First-principles data

Mg₄P₆N₁₂Te [I4̄3m, No. 217] by first-order quasi-harmonic phonons in HSE06 (with r²SCAN's k-mesh correction) → V(300 K) from first-order QHA with HSE06 13.01 Å³ per atom, fraction of the positive expansion contribution compensated by NTE modes (mode Grüneisen parameter γ_i < 0) at 300 K, calculated with HSE06 14 %, lattice thermal expansion coefficient (1/a)(da/dT) at 300 K using HSE06 2.4 ppm/K, axial TEC (1/b)(db/dT) at 300 K from HSE06 2.4 ppm/K, HSE06 α_c at 300 K 2.4 ppm/K, lowest eigenvalue of the HSE06 thermal expansion tensor α_ij at T = 300 K 2.4 ppm/K